Computed values

Calculations on CoTa2P [P2_1/m] with DFT (r2SCAN) yield an elastic constant (C46) of 15.8 GPa.

With DFT (r2SCAN), we obtain for sodium substituting for tantalum (Na_Ta) in amorphous Ta–O (28.6 at.% Ta and 71.4 at.% O) (mean of the individual site values) (remark: the same calculation in HSE06 failed its lab check; a learned potential made the glass) a transition level above valence band (-2/-3) of 1.55 eV, a transition level above valence band (-3/-4) of 0.98 eV and a transition level above valence band (-2/-4) of 1.27 eV.

Calculations on Pd9SrBa2 [R-3m] with DFT (r2SCAN) yield a mean Bader charge (Ba) of 1.17 e, a mean Bader charge (Sr) of 1.44 e and a mean Bader charge (Pd) of -0.42 e.

Calculations on RhScSi [Pnma] with DFT (r2SCAN) yield a superconducting temperature at other mu star (0.10) of 0.00 K and a superconducting temperature at other mu star (0.16) of 0.00 K.

Calculations on Na2CuCO7P [P2_1/m] with DFT (r2SCAN) yield an electron mass (along b) of 4.1 m_e and an electron mass (along a) of 9.4 m_e.

With hybrid DFT (HSE06), we obtain for SrZnCmRuO6 [Pc] a calculated least direct gap of 2.62 eV.

With DFT (r2SCAN), we obtain for La8RhPt2 [C2/m] a plasma frequency of 2.12 eV, a rms Fermi velocity of 2.48 ×10⁵ m/s, a resistivity times mean free path of 29.1 ×10⁻¹⁶ Ω m², a lowest plasma frequency of 2.01 eV, a highest plasma frequency of 2.27 eV and a resistivity times mean free path along best axis of 25.6 ×10⁻¹⁶ Ω m².

Calculations on Ga on Si's site next to Si on C's site in 4H-SiC [P63mc] with DFT (r2SCAN) (remark: Ga_Si–Si_C can rearrange into a lower defect) yield a binding energy (positive if they attract) (Ga_Si(-1) + Si_C(+1) → Ga_Si–Si_C(0)) of 0.83 eV and a binding energy (positive if they attract) (Ga_Si(-1) + Si_C(0) → Ga_Si–Si_C(-1)) of -0.19 eV.

With DFT (r2SCAN), we obtain for Mg3Mn5O16B4 [P1] a shear modulus of 66 GPa and a Young's modulus of 169 GPa.

Calculations on MnGeOS [Pbca] with DFT (r2SCAN) yield a field gradient Vzz (Mn) of 4.03 ×10²¹ V/m², a field gradient's asymmetry (Mn) of 0.90, a quadrupole coupling size (Mn) of 32.2 MHz, a highest NQR line (Mn) of 8.65 MHz, a field gradient Vzz (Ge) of -13.8 ×10²¹ V/m² and a field gradient's asymmetry (Ge) of 0.34.

With DFT (PBEsol), we obtain for Mn2Co3Si [P63/mmc] an energy of formation of -0.16 eV per atom.

Calculations on TaLiSiO5 [Pnma] with DFT (r2SCAN) yield a density of 5.36 g/cm³, an energy above competing phases of -8 meV/atom and a cohesive energy of 6.53 eV/atom.